CoRb2Se2 in #72 was studied in r2SCAN+rVV10, where its energy above hull equals 0.0 meV/atom, its cohesive energy equals 3.40 eV/atom and its density equals 4.16 g/cm³.